Calculated properties

Calculations on Th2BeSi (Amm2, No. 38) with r2SCAN yield a volume of the conventional unit cell (8 atoms) of 184.2 Å³. With SevenNet-0 (machine-learned potential), we obtain for NbMoIr2Co4 (Amm2) a unit cell volume of 209.0 Å³ and a number of atoms in the cell of 16. With LDA, we obtain for CdCuSi2P4 (I-4, No. 82) a unit-cell volume of 301.0 Å³ and a number of formula units Z of 2. With SCAN, we obtain for zincblende silicon carbide a volume of the conventional unit cell (Z = 4) of 82.95 Å³ and a volume per atom of 10.37 Å³. With r2SCAN+rVV10, we obtain for TaTe2Cl6 (P-1, No. 2) a unit cell volume (18 atoms) of 508.5 Å³. Calculations on La3ThN4 (P4/mmm, No. 123) with PBE yield a unit-cell volume of 146.4 Å³ and a number of atoms in the cell of 8. With SevenNet-0 (machine-learned potential), we obtain for Pd4CuIn (P3m1, No. 156) a volume of the unit cell (Z = 1) of 95.31 Å³. Calculations on Hf3Ti2CN4 (R3m) with PET-OMat-S (machine-learned potential) yield a volume of the conventional unit cell (hexagonal axes, Z = 3) of 331.9 Å³ and a volume per atom of 11.06 Å³. With r2SCAN+SOC, we obtain for TaW2NbP4 (P-6m2, No. 187) a cell volume (8 atoms) of 120.9 Å³. With HSE06, we obtain for Sr3CaAu4P4 (C2/m) a unit cell volume of 541.0 Å³, a number of atoms in the cell of 24 and a volume per atom of 22.54 Å³. With r2SCAN, we obtain for LaTlInBiSe4 (P2/m) a volume of the unit cell (Z = 1) of 248.6 Å³. With r2SCAN, we obtain for rubidium hexafluororuthenate(V) (R-3m, No. 166) a unit-cell volume (hexagonal axes) of 389.5 Å³ and a number of atoms in the cell of 24. Calculations on Ca2CeScO5 (Cmcm, No. 63) with r2SCAN+U yield a conventional cell volume (36 atoms) of 491.0 Å³ and a volume per atom of 13.64 Å³. With r2SCAN+rVV10, we obtain for copper aluminum disulfide (Pna21, No. 33) a unit cell volume (Z = 4) of 291.5 Å³. With r2SCAN, we obtain for MgCd3S2Se2 (R3m, No. 160) a unit cell volume (hexagonal axes) of 504.0 Å³, a number of formula units Z of 3 and a volume per atom of 21.00 Å³. With SevenNet-0 (machine-learned potential), we obtain for Zr4N3O (Cmmm) a cell volume V of 196.1 Å³, a number of atoms in the cell of 16 and a volume per atom of 12.25 Å³. With PBEsol, we obtain for PtAu (R-3m) a cell volume (hexagonal axes, Z = 3) of 95.65 Å³ and a volume per atom of 15.94 Å³. Calculations on Pb4GeSn3 (P2) with PET-OMat-S (machine-learned potential) yield a unit-cell volume (8 atoms) of 306.3 Å³. With r2SCAN+D3(BJ)-ATM+SOC, we obtain for PdAuAgCu (P4mm, No. 99) a cell volume of 60.26 Å³ and a number of atoms in the cell of 4. Calculations on rock-salt NbC (Fm-3m) with r2SCAN yield a unit cell volume (Z = 4) of 90.00 Å³ and a volume per atom of 11.25 Å³. With PBEsol, we obtain for CaScAg2Pb2 (P-3m1, No. 164) a cell volume (Z = 1) of 141.2 Å³ and a volume per atom of 23.54 Å³. With PBE+D3(BJ), we obtain for sphalerite-type cadmium selenide a unit cell volume of 229.1 Å³, a number of formula units Z of 4 and a volume per atom of 28.63 Å³. With r2SCAN, we obtain for Sc5PS4 (Immm) a volume of the conventional unit cell (20 atoms) of 358.0 Å³. Calculations on Ca2EuWO6 (R3, No. 146) with r2SCAN yield a volume of the unit cell (hexagonal axes) of 403.5 Å³, a number of formula units Z of 3 and a volume per atom of 13.45 Å³. Calculations on Zr7Mo (P4/mmm, No. 123) with HSE06 yield a volume of the unit cell (8 atoms) of 174.8 Å³. Calculations on CuPtRhS4 (Imma, No. 74) with r2SCAN yield a conventional cell volume of 483.6 Å³, a number of atoms in the cell of 28 and a volume per atom of 17.27 Å³. Calculations on SrCa2As2 (P-3m1, No. 164) with PBEsol yield a unit cell volume of 148.3 Å³ and a number of atoms in the cell of 5. With SCAN, we obtain for SnGe3Te4 (Cm) a unit-cell volume of 448.8 Å³ and a number of atoms in the cell of 16. Calculations on YScAl2O6 (I-42m, No. 121) with RPBE yield a conventional cell volume (20 atoms) of 204.1 Å³ and a volume per atom of 10.20 Å³. Calculations on Er2Be6O9 (C2, No. 5) with PBE yield a cell volume V (34 atoms) of 323.0 Å³. Calculations on Sr2Cu2HgO2Se2 (I4/mmm, No. 139) with MACE-MPA-0 (machine-learned potential) yield a unit cell volume of 345.8 Å³, a number of formula units Z of 2 and a volume per atom of 19.21 Å³. With r2SCAN, we obtain for SrCa2P2 (P-3m1, No. 164) a conventional cell volume (Z = 1) of 143.7 Å³.